Computed values

formula, symmetry, case, method, remark, result, experiment
BeO, P6_3/m, -, DFT (r2SCAN), -, calculated max. energy gap near EF 7.040 eV; calculated highest occupied to lowest unoccupied eigenvalue gap 7.040 eV, BeO (P63mc): band gap = 10.6 eV
Pt5V, P4/mmm, -, DFT (PBEsol), -, density ρ 19.40 g/cc; mean nearest-neighbour (NN) spacing 2.682 Å; a-axis length 2.721 Å; c 11.87 Å; V-site bond length averaged over the 12 nearest neighbours 2.670 Å, -
Ru2YSiC, Cmcm, -, DFT (r2SCAN), -, bulk resistivity times mean free path along the axis where the product is largest 23.5 ×10⁻¹⁶ Ω m², -
AlLiRb2As2, Ibam, -, r2SCAN+rVV10, -, occupied As 4p band center relative to the valence band maximum -1.55 eV, -
a-Ge0.43Si0.24Se0.33, -, -, r2SCAN+rVV10, a learned potential made the glass, density ρ 4.317 g/cc; Young's modulus E 55.666 GPa; mean coordination number 3.340; mean nearest-neighbour bond distance 2.423 Å; formation energy E_f -0.046 eV/atom, -
CrMn2S6, C2/m, -, r2SCAN+rVV10, has imaginary modes; without LO-TO splitting, ω_max(Γ) 360 cm⁻¹, -
ML BiOBr contacted by Fe(110), -, -, r2SCAN+rVV10 with HSE06 band edges, "this method failed a lab check: a barrier's change between two contacts, against spectra", p-type barrier height 3.64 eV, -
PtMnTi2, Fm-3m, -, DFT (r2SCAN), -, modulus of the Ti atomic spin moment with SO coupling 0.73 μ_B; modulus of the Mn atomic spin moment with SO coupling 2.87 μ_B; modulus of the Pt atomic spin moment with SO coupling 0.19 μ_B; net spin moment μS from a spin-orbit calculation 1.16 μB per formula unit, -
AlPdCu2Se4, I-42m, -, DFT (r2SCAN), -, centroid of the occupied Se 4p PDOS (EF = 0) -3.53 eV, -
Y2Ni3Cu4, Fmmm, -, DFT (r2SCAN), -, average partial charge on yttrium by Bader partitioning 1.62 e; average partial charge on nickel by Bader partitioning -0.48 e; average partial charge on copper by Bader partitioning -0.45 e, -
CaPF7, P-1, "neutral vacancy on the fluorine sublattice, 2i, frac. coords. 0.43 0.57 0.31, μ_F at the F-rich limit", DFT (r2SCAN), -, unrelaxed defect formation energy 5.29 eV; variation of the total magnetic moment 1 μ_B, -
bixbyite In2O3, -, carbon-for-oxygen substitution, PBE0, the host may rearrange around C_O(+4), metastable (+5/+4) transition level above the valence band 1.60 eV, -